Calculated properties

At the r2SCAN+rVV10 level, monoclinic ClF$_{5}$Hg$_{3}$P in Cm shows a unit-cell volume of 353.4 Å³, a number of atoms in the cell of 20 and a volume per atom of 17.67 Å³.
According to HSE06+D3, BeS in R-3m has a conventional cell volume (hexagonal axes) of 187.5 Å³ and a number of atoms in the cell of 12.
At the GGA-PBEsol level, monoclinic ruthenium tungsten oxide (RuWO$_{5}$) in C2/c shows a unit cell volume (28 atoms) of 342.0 Å³.
According to r²SCAN, ZrAuTl in F-43m has a unit cell volume (Z = 4) of 276.6 Å³.
According to GGA-PBEsol, monoclinic niobium titanium vanadium oxide (Nb$_{2}$TiVO$_{8}$) in Cm has a conventional cell volume of 300.2 Å³, a number of formula units Z of 2 and a volume per atom of 12.51 Å³.
According to r²SCAN, orthorhombic Y-Pd compound YPd in Pnma has a unit-cell volume of 178.0 Å³ and a number of formula units Z of 4.
According to r2SCAN+rVV10, monoclinic PtS$_{6}$SbV in P2$_{1}$/m has a conventional cell volume of 730.8 Å³ and a number of formula units Z of 4.
According to r²SCAN, orthorhombic tantalum cobalt silicide (TaCoSi) in Pnma has a unit cell volume (12 atoms) of 156.4 Å³ and a volume per atom of 13.03 Å³.
According to r²SCAN, tetragonal vanadium telluride (V$_{2}$Te) in I4/mmm has a unit-cell volume (Z = 2) of 95.58 Å³.
At the r²SCAN level, monoclinic GeO$_{2}$ in P2$_{1}$/c shows a unit-cell volume (Z = 24) of 1265 Å³.
At the r2SCAN+U level, monoclinic BrCl$_{2}$V in C2/c shows a volume of the unit cell of 813.8 Å³ and a number of atoms in the cell of 32.
According to r²SCAN, tetragonal CSi$_{5}$Ti$_{8}$ in I$\bar{4}$ has a unit cell volume of 412.7 Å³, a number of formula units Z of 2 and a volume per atom of 14.74 Å³.
At the r²SCAN level, tetragonal Ca-Mg-Pd compound CaMgPd$_{2}$ in P4/mmm shows a cell volume of 73.88 Å³, a number of atoms in the cell of 4 and a volume per atom of 18.47 Å³.
At the rev-vdW-DF2 level, orthorhombic BP in Fmm2 shows a cell volume (Z = 4) of 131.1 Å³.
According to r2SCAN+D3(BJ), trigonal SeTe$_{5}$Zr$_{3}$ in P3m1 has a unit cell volume of 269.7 Å³ and a number of atoms in the cell of 9.
At the r²SCAN level, triclinic tantalum niobium tin oxide (Ta$_{3}$NbSn$_{2}$O$_{12}$) in P1 shows a unit cell volume of 233.8 Å³ and a number of formula units Z of 1.
At the GGA-PBEsol level, KIrF6 in R-3m shows a cell volume (hexagonal axes, 24 atoms) of 369.9 Å³ and a volume per atom of 15.41 Å³.
According to GGA-PBEsol, rhombohedral Zn-Ag compound ZnAg in R$\bar{3}$m has a volume of the conventional unit cell (hexagonal axes) of 92.23 Å³ and a number of formula units Z of 3.
At the r²SCAN level, trigonal sodium niobium selenide (NaNb$_{6}$Se$_{8}$) in P$\bar{3}$ shows a unit cell volume (Z = 1) of 308.4 Å³.
At the r²SCAN level, PdHg2 in P4/mmm shows a volume of the conventional unit cell of 66.84 Å³, a number of formula units Z of 1 and a volume per atom of 22.28 Å³.
According to r²SCAN, rhombohedral Cs$_{3}$F$_{3}$O$_{3}$Te in R3 has a volume of the unit cell (hexagonal axes) of 647.7 Å³, a number of atoms in the cell of 30 and a volume per atom of 21.59 Å³.
At the r²SCAN level, cubic La-Pt-In compound La$_{6}$Pt$_{13}$In$_{4}$ in Im$\bar{3}$m shows a cell volume (46 atoms) of 980.7 Å³.
According to r²SCAN, tetragonal ordered W$_{0.5}$Mo$_{2.5}$Al in P$\bar{4}$m2 has a cell volume (8 atoms) of 121.3 Å³.
According to GGA-PBEsol, monoclinic tungsten molybdenum oxide (WMoO$_{6}$) in P2$_{1}$ has a volume of the conventional unit cell of 220.2 Å³, a number of formula units Z of 2 and a volume per atom of 13.76 Å³.